Calculated properties

Compound; Symmetry; Functional; Remark; Result
Sc7Hf; Fm-3m; r2SCAN meta-GGA; -; g(EF) 1.54 per eV per atom
Lu7Te; Cmcm; r2SCAN meta-GGA; -; "interband part of Im ε(ω) at a photon energy of 3 eV 12; interband part of Im ε(ω) at a photon energy of 5 eV 5.4"
(S6)(As4O6); R-3m; G0W0 with the Bethe-Salpeter equation (from r²SCAN); -; "lowest direct excitonic transition energy from G₀W₀ and the Bethe–Salpeter equation 3.01 eV; calculated excitonic binding energy entering the optical bandgap 1.23 eV"
Ca9Bi3N2; P-3m1; r²SCAN+rVV10; metallic, and in good metals electrons carry most of the heat; "ratio of bulk to shear moduli (K/G) 1.36; longitudinal wave velocity 4.41 km s⁻¹; speed of sound (transverse waves) 2.69 km s⁻¹; average acoustic velocity 2.97 km s⁻¹; θD 300 K; theoretical minimum κL 0.63 W/m·K"
Fm-3m ZrC(100) on I-42d MgGeP2(110); -; r²SCAN+rVV10 with HSE06 band edges; this method failed a lab check: a barrier's change between two metals on one substrate; "φBn 0.50 eV; φBp 1.59 eV"
Nb3PSe3; P63/m; r2SCAN meta-GGA; -; "EFG tensor eigenvalue Vzz for Se 4.58 ×10²¹ V/m²; electric field gradient asymmetry η at the selenium nucleus 0.84"
CmP5; P21/m; r2SCAN meta-GGA; -; "distance to the convex hull 0.0 meV atom⁻¹; crystal binding energy relative to isolated atoms 4.06 eV/atom; crystallographic density Dx 5.31 g cm⁻³; net magnetisation 0.00 μB per formula unit; formation enthalpy with spin-orbit coupling -0.598 eV/atom"
Li2CdGeTe4; I-42m; GAM; -; calculated min. direct gap 0.720 eV
HfMoCr4; F-43m; r2SCAN meta-GGA; -; "hafnium 5d occupation number per atom 3.0; centroid of the occupied Hf 5d PDOS (EF = 0) -2.44 eV; molybdenum 4d occupation number per atom 5.2; centroid of the occupied Mo 4d PDOS (EF = 0) -2.48 eV; chromium 3d occupation number per atom 5.2; centroid of the occupied Cr 3d PDOS (EF = 0) -2.14 eV"
TiW3; P4/mmm; r2SCAN meta-GGA; -; "mean Ti Bader volume 9.5 Å^3; mean W Bader volume 17.9 Å^3"
Sr2NdCu2GaO7; Ima2; r²SCAN+U; -; "Cu NQCC (absolute value) 60.0 MHz; max. NQR freq. (Cu) 30.0 MHz; EFG tensor eigenvalue Vzz for Ga -9.14 ×10²¹ V/m²; electric field gradient asymmetry η at the gallium nucleus 0.13; Ga NQCC (absolute value) 37.8 MHz; max. NQR freq. (Ga) 19.0 MHz"
Y4Ru2Pt; R-3m; r2SCAN meta-GGA; -; "EFG tensor eigenvalue Vzz for Ru -0.27 ×10²¹ V/m²; electric field gradient asymmetry η at the ruthenium nucleus 0.00; Ru NQCC (absolute value) 2.99 MHz; max. NQR freq. (Ru) 0.898 MHz"
Co3B7O13Br; F222; r²SCAN+U shifted to the HSE06 gap; -; "direct optical absorption onset E_onset at 1 μm⁻¹ 4.90 eV; calculated absorption onset relative to the band gap 0.07 eV; direct optical absorption onset E_onset at 10 μm⁻¹ 5.24 eV; α_dir(589 nm) 0.00 per μm; η_max of an ideal 0.5 μm thick solar cell (direct transitions only) 0.0 %"
Hf6Rh5Pd; Immm; r2SCAN meta-GGA; -; "interband part of Im ε(ω) at a photon energy of 0.5 eV 165; interband part of Im ε(ω) at a photon energy of 0.75 eV 52; interband part of Im ε(ω) at a photon energy of 1 eV 23; interband part of Im ε(ω) at a photon energy of 1.25 eV 14; interband part of Im ε(ω) at a photon energy of 1.5 eV 12; interband part of Im ε(ω) at a photon energy of 2 eV 8.1"
NiTa2N3; P63/mcm; r2SCAN meta-GGA; -; E_f -0.87 eV/atom
La3RuTe; Pnma; r²SCAN+rVV10; -; "⟨q_Bader⟩(La) 1.11 e; ⟨q_Bader⟩(Ru) -1.92 e; ⟨q_Bader⟩(Te) -1.43 e"